1. WC-type HfS: r²SCAN unit-cell volume 34.04 Å³, number of formula units Z 1, volume per atom 17.02 Å³
2. tetragonal Ta1 W2 (I4/mmm): EAM (force field) unit-cell volume (6 atoms) 98.65 Å³
3. monoclinic O5 Rb2 Si2 (C2/c): PBEsol unit-cell volume 1214 Å³, number of atoms in the cell 72, volume per atom 16.86 Å³
4. cadmoselite (CdSe): PBE unit-cell volume (4 atoms) 119.4 Å³